Calculated properties

At the HSE06 + spin-orbit coupling level, elemental selenium (#20) shows a undoped Seebeck coefficient (900 K) of -155 μV/K.

At the HSE06 + spin-orbit coupling level, CdI2-type zirconium(IV) selenide shows a undoped Seebeck coefficient (a, 600 K) of -191 μV/K, a undoped Seebeck coefficient (a, 900 K) of -140 μV/K, a undoped Seebeck coefficient (c, 600 K) of 558 μV/K and a undoped Seebeck coefficient (c, 900 K) of 429 μV/K.

At the HSE06 + spin-orbit coupling level, AgInTeS4 (Imma) shows a undoped Seebeck coefficient (600 K) of -643 μV/K and a undoped Seebeck coefficient (900 K) of -434 μV/K.

According to HSE06 + spin-orbit coupling, ottemannite ditin trisulfide (#62) has a undoped Seebeck coefficient (a, 600 K) of 655 μV/K, a undoped Seebeck coefficient (a, 900 K) of 428 μV/K, a undoped Seebeck coefficient (b, 600 K) of -415 μV/K, a undoped Seebeck coefficient (b, 900 K) of -281 μV/K, a undoped Seebeck coefficient (c, 600 K) of -884 μV/K and a undoped Seebeck coefficient (c, 900 K) of -640 μV/K.

At the HSE06 + spin-orbit coupling level, rhodium diantimonide (#14) shows a undoped Seebeck coefficient (300 K) of 60 μV/K, a undoped Seebeck coefficient (600 K) of 29 μV/K and a undoped Seebeck coefficient (900 K) of 19 μV/K.

At the HSE06 + spin-orbit coupling level, molybdenum sulfoselenide (#164) shows a undoped Seebeck coefficient (a, 900 K) of -57 μV/K, a undoped Seebeck coefficient (c, 600 K) of -848 μV/K and a undoped Seebeck coefficient (c, 900 K) of -674 μV/K.

According to HSE06 + spin-orbit coupling, SnGeTe2 (Pnma) has a undoped Seebeck coefficient (b, 300 K) of -470 μV/K, a undoped Seebeck coefficient (b, 600 K) of -226 μV/K and a undoped Seebeck coefficient (b, 900 K) of -151 μV/K.

At the HSE06 + spin-orbit coupling level, Pd₂Ni₂Zr₃Sb₄ (#6) shows a undoped Seebeck coefficient (third, 300 K) of -72 μV/K, a undoped Seebeck coefficient (third, 600 K) of -104 μV/K and a undoped Seebeck coefficient (third, 900 K) of -112 μV/K.

At the HSE06 + spin-orbit coupling level, C40 CrSi2 (P6222) shows a undoped Seebeck coefficient (a, 900 K) of -137 μV/K and a undoped Seebeck coefficient (c, 900 K) of 601 μV/K.

According to HSE06 + spin-orbit coupling, ZnHgSe₂ (#33) has a undoped Seebeck coefficient (600 K) of -659 μV/K and a undoped Seebeck coefficient (900 K) of -437 μV/K.

At the r2SCAN + spin-orbit coupling level, MgIn2Te2Se2 (C2) shows a undoped Seebeck coefficient (900 K) of -394 μV/K.

According to r2SCAN + spin-orbit coupling, Ge₂TeSe (#6) (remark: The undoped crystal's own electrons and holes change the coefficient by 10 μV/K or more up to 10¹⁸ per cm³ at 300 K, up to 10¹⁹ at 600 K and up to 10²⁰ at 900 K, and the second set's often at heavier doping and lower temperature too. Those values hang on the gap, and on giving electrons and holes the same relaxation time. r2SCAN usually makes a gap too narrow. HSE06 gives these bands a gap of 0.11 eV) has a undoped Seebeck coefficient (third, 300 K) of 93 μV/K, a undoped Seebeck coefficient (third, 600 K) of 2 μV/K and a undoped Seebeck coefficient (third, 900 K) of 9 μV/K.

According to r2SCAN + spin-orbit coupling, Ca₅P₈ (#12) has a undoped Seebeck coefficient (900 K) of -326 μV/K.

At the HSE06 + spin-orbit coupling level, CoZrP (#62) shows a undoped Seebeck coefficient (c, 300 K) of -62 μV/K, a undoped Seebeck coefficient (c, 600 K) of -64 μV/K and a undoped Seebeck coefficient (c, 900 K) of -58 μV/K.

At the HSE06 + spin-orbit coupling level, Pt₂HfMgSb₂ (#122) shows a undoped Seebeck coefficient (a, 300 K) of -64 μV/K, a undoped Seebeck coefficient (a, 600 K) of 2 μV/K, a undoped Seebeck coefficient (a, 900 K) of 37 μV/K, a undoped Seebeck coefficient (c, 300 K) of -31 μV/K, a undoped Seebeck coefficient (c, 600 K) of -18 μV/K and a undoped Seebeck coefficient (c, 900 K) of 9 μV/K.

At the r2SCAN + spin-orbit coupling level, Ag2HgSnTe2Se2 (Fmm2) (remark: The undoped crystal's own electrons and holes change the coefficient by 10 μV/K or more up to 10¹⁹ per cm³ at 300 K, up to 10²⁰ at 600 K and up to 10²⁰ at 900 K, and the second set's often at heavier doping and lower temperature too. Those values, of which some even have their sign reversed, hang on the overlap, and on giving electrons and holes the same relaxation time. r2SCAN can close a real gap. HSE06 gives these bands a gap of 0.12 eV) shows a undoped Seebeck coefficient (c, 300 K) of -70 μV/K, a undoped Seebeck coefficient (c, 600 K) of -72 μV/K and a undoped Seebeck coefficient (c, 900 K) of -81 μV/K.